Simulation summary

## Y$_2$Ni$_3$IrGe$_4$ (space group #115)
r2SCAN results
E above hull: 15 meV atom⁻¹
cohesion energy: 5.23 eV per atom
D(E$_F$): 0.43 per eV per atom
band-structure Sommerfeld coefficient γ$_{band}$: 10.2 mJ/(mol K²)
density: 8.61 g/cm^3
formation energy with SOC: -0.748 eV per atom

## Sc$_6$Rh$_2$Sn (space group #71)
r2SCAN results
E above hull: 35 meV atom⁻¹
cohesion energy: 4.95 eV per atom
D(E$_F$): 0.73 per eV per atom
band-structure Sommerfeld coefficient γ$_{band}$: 15.57 mJ/(mol K²)
density: 5.14 g/cm^3
formation energy with SOC: -0.688 eV per atom

## Ca$_2$RhIrGe$_4$ (space group #38)
r2SCAN results
E above hull: 77 meV atom⁻¹
cohesion energy: 4.67 eV per atom
D(E$_F$): 0.40 per eV per atom
band-structure Sommerfeld coefficient γ$_{band}$: 7.52 mJ/(mol K²)
density: 7.27 g/cm^3
formation energy with SOC: -0.634 eV per atom

## Ni2Sn3 (space group P63/mmc)
r2SCAN results
lowest q = 0 optical phonon frequency ν$_{opt}$ (minus sign if imaginary): 64.85 cm⁻¹
linear CTE α$_{avg}$ (300 K): 13.03 ppm/°C
average Grüneisen parameter at 300 K: 1.954
C$_p$ at 300 K: 123.40 J/(mol K)
entropy at 298.15 K: 186.40 J/(mol K)

## CaBe$_2$As$_2$ (space group #164)
PBEsol results
entropy at 298.15 K: 121.05 J/(mol K)

## LaVFe$_{11}$ (space group #44)
r2SCAN results
E above hull: 83 meV atom⁻¹
cohesion energy: 4.58 eV per atom
D(E$_F$): 0.50 per eV per atom
band-structure Sommerfeld coefficient γ$_{band}$: 15.2 mJ/(mol K²)
density: 7.45 g/cm^3

## HfNiAu (space group #107)
r2SCAN results
E above hull: 16 meV atom⁻¹
cohesion energy: 5.36 eV per atom
D(E$_F$): 0.34 per eV per atom
band-structure Sommerfeld coefficient γ$_{band}$: 2.43 mJ/(mol K²)
density: 14.88 g/cm^3
formation energy with SOC: -0.578 eV per atom

## Y$_2$Zn$_2$Ga$_3$ (space group #63)
r2SCAN results
E above hull: 7 meV atom⁻¹
cohesion energy: 3.46 eV per atom
D(E$_F$): 0.27 per eV per atom
band-structure Sommerfeld coefficient γ$_{band}$: 4.41 mJ/(mol K²)
density: 6.35 g/cm^3

## Ni$_4$Pt$_3$ (space group #146)
r2SCAN results
E above hull: 49 meV atom⁻¹
cohesion energy: 5.16 eV per atom
D(E$_F$): 1.13 per eV per atom
band-structure Sommerfeld coefficient γ$_{band}$: 18.62 mJ/(mol K²)
density: 15.12 g/cm^3
formation energy with SOC: -0.067 eV per atom

## MgPd$_5$Cu$_4$ (space group #123)
r2SCAN results
E above hull: 16 meV atom⁻¹
cohesion energy: 4.04 eV per atom
D(E$_F$): 0.26 per eV per atom
band-structure Sommerfeld coefficient γ$_{band}$: 6.1 mJ/(mol K²)
density: 9.87 g/cm^3

## Y$_3$AgIn$_3$Ge$_2$ (space group #189)
r2SCAN results
E above hull: 56 meV atom⁻¹
cohesion energy: 3.99 eV per atom
D(E$_F$): 0.43 per eV per atom
band-structure Sommerfeld coefficient γ$_{band}$: 9.09 mJ/(mol K²)
density: 6.98 g/cm^3

## Mg4Ag3Ga2 (space group C2/m)
r2SCAN results
E above hull: 59 meV atom⁻¹
cohesion energy: 2.48 eV per atom
D(E$_F$): 0.26 per eV per atom
band-structure Sommerfeld coefficient γ$_{band}$: 5.40 mJ/(mol K²)
density: 5.73 g/cm^3

## AlB2-type vanadium diboride (VB2) (space group #191), element: V
a learned potential, harmonic, on a structure that the potential relaxed and DFT didn't results
edge ratio ν$_{high}$/ν$_{low}$ of the lowest-lying vibrational band gap predicted by an ML potential (1 for a gapless spectrum): 1.41
zero-point energy from a machine-learned potential: 101.2 meV atom⁻¹
vibrational entropy at 298 K by a learned potential: 30.6 J/(mol K)
average vibrational frequency of V from a machine-learning potential: 284 cm⁻¹
MLIP-predicted per-axis RMS thermal displacement of V atoms at 298 K: 0.048 Å
measured: standard entropy 30.12 J/(mol K) (298.15 K)

## glassy La-Ba-O (cation ratio La:Ba = 58:42)
r2SCAN+rVV10 results
remark: a learned potential made the glass
vibrational entropy at 300 K: 3.67 k_B per atom
phonon zero-point energy: 41.6 meV atom⁻¹

## La$_3$AgSiS$_7$ (space group #173)
r2SCAN results
C$_V$ at 50 K: 78 J/(mol K)
C$_V$ at 100 K: 168 J/(mol K)
C$_V$ at 200 K: 245 J/(mol K)
C$_V$ at 298 K: 271 J/(mol K)
C$_V$ at 600 K: 292 J/(mol K)
C$_V$ at 1000 K: 296 J/(mol K)

## Ce$_5$Am$_3$N$_8$ (space group #166)
r2SCAN results
E above hull: 2 meV atom⁻¹
cohesion energy: 5.62 eV per atom
D(E$_F$): 0.88 per eV per atom
band-structure Sommerfeld coefficient γ$_{band}$: 33.4 mJ/(mol K²)
density: 9.94 g/cm^3

## Ca2RhZn3 (space group P63/mmc)
PBEsol+DMFT results
γ: 9.234 mJ/(mol K²)

## Re4Al3 (space group P4/nmm)
r2SCAN, quasi-harmonic to first order, at constant pressure, with the electrons' part, if any results
heat capacity at constant pressure at 300 K (r2SCAN): 158.2 J/(mol K)

## Zr$_3$V$_3$Ir$_2$ (space group #25)
PBEsol+DMFT results
γ: 23.032 mJ/(mol K²)

## Ce$_6$C$_2$NCl$_3$ (space group #12)
r2SCAN results
E above hull: 0.0 meV atom⁻¹
cohesion energy: 5.42 eV per atom
D(E$_F$): 0.77 per eV per atom
band-structure Sommerfeld coefficient γ$_{band}$: 21.7 mJ/(mol K²)
density: 6.35 g/cm^3

## Ca2Cu3ZnP4 (space group P-4m2)
r2SCAN results
E above hull: 81 meV atom⁻¹
cohesion energy: 3.72 eV per atom
D(E$_F$): 0.12 per eV per atom
band-structure Sommerfeld coefficient γ$_{band}$: 2.9 mJ/(mol K²)
density: 4.70 g/cm^3

## Sr$_5$AuZn$_2$ (space group #140)
r2SCAN results
E above hull: 28 meV atom⁻¹
cohesion energy: 2.21 eV per atom
D(E$_F$): 0.78 per eV per atom
band-structure Sommerfeld coefficient γ$_{band}$: 14.72 mJ/(mol K²)
density: 4.60 g/cm^3
formation energy with SOC: -0.300 eV per atom

## HfTiSb (space group #189)
PBEsol+DMFT results
γ: 8.616 mJ/(mol K²)

## Pb$_6$MoO$_6$(BO$_3$)$_2$ (space group #63)
r2SCAN+rVV10 results
C$_V$ at 50 K: 151 J/(mol K)
C$_V$ at 100 K: 246 J/(mol K)
C$_V$ at 200 K: 344 J/(mol K)
C$_V$ at 298 K: 401 J/(mol K)
C$_V$ at 600 K: 475 J/(mol K)
C$_V$ at 1000 K: 504 J/(mol K)